DFT results

We ran AFQMC on cohesion (against r²SCAN) on WBe3N4 (space group P63mc) and found that its correction by AFQMC to the cohesive energy is 0.00 eV per atom.
We ran AFQMC on cohesion (against r²SCAN) on Mg6SiO8 (space group Fm-3m) and found that its correction by AFQMC to the cohesive energy is -0.02 eV per atom.
We ran AFQMC on cohesion (against r²SCAN+rVV10) on defect chalcopyrite Ga2ZnTe4 and found that its correction by AFQMC to the cohesive energy is -0.12 eV per atom.
We ran AFQMC on cohesion (against r²SCAN) on half-Heusler LiCaP (space group F-43m) and found that its correction by AFQMC to the cohesive energy is -0.07 eV per atom.